r²SCAN predicts that GaInK$_2$O$_4$ (No. 82) has a formation energy from the elements of -1.87 eV atom⁻¹.

r²SCAN predicts that NpRb$_5$O$_6$ (No. 12) has a formation energy from the elements of -2.16 eV atom⁻¹.

r²SCAN predicts that K4MgAsP (R3m) has a formation energy from the elements of -0.51 eV atom⁻¹.

r²SCAN predicts that NbBa$_3$KO$_6$ (No. 167) has a formation energy from the elements of -2.87 eV atom⁻¹.

r²SCAN predicts that Zn$_2$ZrGe (No. 123) has a formation energy from the elements of -0.41 eV atom⁻¹.

vdW-DF3-opt1 predicts that Ag2MgSnS3Se (Cm) has a formation energy from the elements of -0.58 eV atom⁻¹.

r²SCAN predicts that Mg$_{12}$Ba$_2$Ge$_7$ (No. 147) has a formation energy from the elements of -0.43 eV atom⁻¹.

PET-OMat-S (machine-learned potential) gives ZrNi$_2$Ge$_2$ (No. 129) a formation energy from the elements of -0.55 eV atom⁻¹.